Calculated properties

r2SCAN+rVV10 and r2SCAN predicts that triclinic In2SiS3 (space group No. 2) has a wavenumber of the most intense infrared band of 493 cm⁻¹, an IR intensity of the most intense mode of 613 km/mol, a total infrared intensity of 2524 km/mol and a wavenumber of the highest-lying longitudinal polar phonon of 579 cm⁻¹.

r2SCAN+rVV10 and r2SCAN gives tetragonal Sr5TeSe4 (space group No. 87) a wavenumber of the most intense infrared band of 150 cm⁻¹, an IR intensity of the most intense mode of 547 km/mol, a total infrared intensity of 1878 km/mol and a wavenumber of the highest-lying longitudinal polar phonon of 200 cm⁻¹.

r²SCAN gives tetragonal Cu2O (copper(I) oxide) (space group No. 141) a wavenumber of the most intense infrared band of 645 cm⁻¹, an IR intensity of the most intense mode of 465 km/mol, a total infrared intensity of 782 km/mol and a wavenumber of the highest-lying longitudinal polar phonon of 662 cm⁻¹.

r²SCAN gives X1-YSO a wavenumber of the most intense infrared band of 1003 cm⁻¹, an IR intensity of the most intense mode of 645 km/mol, a total infrared intensity of 6425 km/mol and a wavenumber of the highest-lying longitudinal polar phonon of 1067 cm⁻¹.

r²SCAN predicts that MgSbAsO6 (space group P-31c) has a wavenumber of the most intense infrared band of 539 cm⁻¹, an IR intensity of the most intense mode of 2547 km/mol, a total infrared intensity of 5974 km/mol and a wavenumber of the highest-lying longitudinal polar phonon of 755 cm⁻¹.

r2SCAN+rVV10 and r2SCAN gives orthorhombic K2SiAs2 (space group No. 72) a wavenumber of the most intense infrared band of 344 cm⁻¹, an IR intensity of the most intense mode of 815 km/mol, a total infrared intensity of 1200 km/mol and a wavenumber of the highest-lying longitudinal polar phonon of 407 cm⁻¹.

r²SCAN gives PbBiO2Cl (space group Cmcm) a wavenumber of the most intense infrared band of 301 cm⁻¹, an IR intensity of the most intense mode of 1073 km/mol, a total infrared intensity of 3588 km/mol and a wavenumber of the highest-lying longitudinal polar phonon of 561 cm⁻¹.

r2SCAN+U and HSE06 predicts that trigonal Mn4B2S6O25 (space group No. 147) has a wavenumber of the most intense infrared band of 1151 cm⁻¹, an IR intensity of the most intense mode of 5108 km/mol, a total infrared intensity of 28761 km/mol and a wavenumber of the highest-lying longitudinal polar phonon of 1455 cm⁻¹.

r²SCAN predicts that trigonal Ba3Sc2MoO9 (space group No. 164) has a wavenumber of the most intense infrared band of 218 cm⁻¹, an IR intensity of the most intense mode of 4072 km/mol, a total infrared intensity of 20510 km/mol and a wavenumber of the highest-lying longitudinal polar phonon of 775 cm⁻¹.

r²SCAN predicts that orthorhombic BaLa2O4 (space group No. 63) has a wavenumber of the most intense infrared band of 180 cm⁻¹, an IR intensity of the most intense mode of 2140 km/mol, a total infrared intensity of 6302 km/mol and a wavenumber of the highest-lying longitudinal polar phonon of 524 cm⁻¹.

r2SCAN+rVV10 and HSE06 gives orthorhombic CsFeS2 (space group No. 71) a wavenumber of the most intense infrared band of 314 cm⁻¹, an IR intensity of the most intense mode of 358 km/mol, a total infrared intensity of 667 km/mol and a wavenumber of the highest-lying longitudinal polar phonon of 401 cm⁻¹.